* ZnP2 (space group #33): r²SCAN electron effective mass me* along the c direction 0.45 m0, b-axis electron effective mass 0.55 m0, electron effective mass along [100] 0.78 m0
* Ag2(NH3)4SO4 (space group #114): r²SCAN+rVV10 in-plane electron effective mass m*ab 0.81 m0, electron effective mass me* along the c direction 0.99 m0
* Rb2Np3O8(TeO3)2 (space group P-1): r²SCAN electron m* at 12° relative to [1−1−1] 7.5 m0, effective electron mass at 18° to the a* axis 15 m0
* Bi4PdO7 (space group C2/m): r²SCAN b-axis electron effective mass 0.20 m0, electron effective mass along [100] 0.45 m0
* CaPb2TeO6 (space group #14): r²SCAN b-axis electron effective mass 0.55 m0, electron effective mass perpendicular to the ab plane 0.60 m0, electron effective mass along [100] 0.68 m0
* NiMnO2F2 (space group P2/c): r²SCAN+U electron m* at 16° relative to [10−1] 3.8 m0, electron m* at 22° relative to [101] 10 m0, b-axis electron effective mass 37 m0
* Be2TeS (space group #122): r²SCAN in-plane electron effective mass m*ab 0.31 m0, electron effective mass me* along the c direction 0.55 m0
* Ag4PbCl6 (space group Cm): r²SCAN+rVV10 b-axis electron effective mass 0.32 m0, electron effective mass along a direction 3° from [100] 0.33 m0, conduction-band effective mass at 3° from the normal to the (001) plane 0.86 m0
* MgPTe3 (space group #148): r²SCAN+rVV10 in-plane electron effective mass m*ab 0.48 m0, electron effective mass me* along the c direction 12 m0
* BaCa2MgSi2O8 (space group #164): r²SCAN in-plane electron effective mass m*ab 0.41 m0, electron effective mass me* along the c direction 0.59 m0
* Ca3Ni2V3O12 (space group #122): r²SCAN+U in-plane electron effective mass m*ab 12 m0, electron effective mass me* along the c direction 21 m0
* Cs4Mg3Cl10 (space group #139): r²SCAN+rVV10 in-plane electron effective mass m*ab 0.40 m0, electron effective mass me* along the c direction 0.88 m0
* C14H14AgN5O3 (space group P2/c): r²SCAN+rVV10 effective electron mass at 5° to the a* axis 2.0 m0, electron m* at 5° relative to the c axis 16 m0
* RbBeP (space group #62): r²SCAN+rVV10 b-axis electron effective mass 0.61 m0, electron effective mass along [100] 2.0 m0, electron effective mass me* along the c direction 4.6 m0
* CsCdCrCl6 (space group P312): r²SCAN+U+rVV10 in-plane electron effective mass m*ab 39 m0, electron effective mass me* along the c direction 35 m0
* LiRaPO4 (space group #159): r²SCAN in-plane electron effective mass m*ab 0.46 m0, electron effective mass me* along the c direction 0.56 m0
* C13H9ClN2O2 (space group #4): r²SCAN+rVV10 b-axis electron effective mass 5.2 m0, electron effective mass along a direction 3° from [100] 6.4 m0, conduction-band effective mass at 3° from the normal to the (001) plane 24 m0
* Tl2Mo7O22 (space group #15): r²SCAN b-axis electron effective mass 3.4 m0, electron m* at 3° relative to [101] 5.0 m0, electron m* at 3° relative to [10−1] 38 m0
* SrLaAuSeS2 (space group #63): r²SCAN+rVV10 electron effective mass along [100] 0.33 m0, b-axis electron effective mass 0.39 m0, electron effective mass me* along the c direction 0.42 m0
* C4H7CdN3O6S (space group #2): r²SCAN+rVV10 electron effective mass along a direction 4° from [100] 6.0 m0, conduction-band effective mass at 8° to the b direction 49 m0
* Ba2MgHfSe5 (space group Cmc21): r²SCAN+rVV10 electron effective mass along [100] 0.21 m0, electron effective mass me* along the c direction 1.0 m0, b-axis electron effective mass 4.0 m0
* Sn3VBr8 (space group #166): r²SCAN+U+rVV10 in-plane electron effective mass m*ab 0.45 m0, electron effective mass me* along the c direction 43 m0
* MnSbSe2Br (space group #62): r²SCAN+rVV10 b-axis electron effective mass 0.17 m0, electron effective mass along [100] 0.92 m0, electron effective mass me* along the c direction 1.7 m0
* Li2GdIO6 (space group #148): r²SCAN in-plane electron effective mass m*ab 1.2 m0, electron effective mass me* along the c direction 0.66 m0
* Bi2InSe4Cl (space group #12): r²SCAN+rVV10 b-axis electron effective mass 0.17 m0, conduction-band effective mass at 11° from the normal to the (001) plane 0.27 m0, electron effective mass along a direction 11° from [100] 0.38 m0
* Rb3Au3As2 (space group #166): r²SCAN+rVV10 in-plane electron effective mass m*ab 0.25 m0, electron effective mass me* along the c direction 1.1 m0
* CaHgGa2Br8 (space group #148): r²SCAN+rVV10 in-plane electron effective mass m*ab 1.7 m0, electron effective mass me* along the c direction 6.0 m0
* NaLiY2S4 (space group Imma): r²SCAN b-axis electron effective mass 0.51 m0, electron effective mass along [100] 0.52 m0, electron effective mass me* along the c direction 0.53 m0
* CsKZnH4 (space group #63): r²SCAN electron effective mass along [100] 0.49 m0, electron effective mass me* along the c direction 0.70 m0, b-axis electron effective mass 1.5 m0
* Li2UAt6 (space group #162): r²SCAN+rVV10 in-plane electron effective mass m*ab 7.5 m0, electron effective mass me* along the c direction 16 m0
* C18H12O6Si (space group #2): r²SCAN+rVV10 electron m* at 14° relative to [1−1−1] 20 m0, electron m* at 12° relative to [01−1] 26 m0
* Cs3Rb2TlCl6 (space group #12): r²SCAN+rVV10 b-axis electron effective mass 0.47 m0, electron effective mass me* along the c direction 0.58 m0